Computed values

Formula; Space group; System; Method; Remark; WF [eV]
WIr5Al4; P4/mmm; (110)-oriented surface, film thickness 4.1 Å; DFT (r2SCAN); -; 4.98
Zr2CuSi4; Cmcm; (041)-oriented surface; DFT (r2SCAN); -; 4.83
Zr2Ni2Au; P4/mbm; (100)-oriented surface, film thickness 10.4 Å; hybrid DFT (HSE06); -; 3.50
Cu2ZnGaTe4; I-42m; (101) surface, ending in half a plane of Zn over Te; r2SCAN+rVV10; -; 5.02
Sr2La2Cr3MoO12; C2/m; (11-3) surface; DFT (r2SCAN); -; 4.01
Sb3Se4; R-3m; 2D sheet, layer number N = 1; DFT-LDA; doubtful; 4.64
CaPtCuSi2; I-4m2; (101)-oriented surface, outermost layer Cu, subsurface Si; DFT (r2SCAN); -; 4.90
Mg5Pd10Si16; F-43m; (110) surface, ending in Mg3Pd4Si4 over 4 Si; DFT (r2SCAN); -; 4.51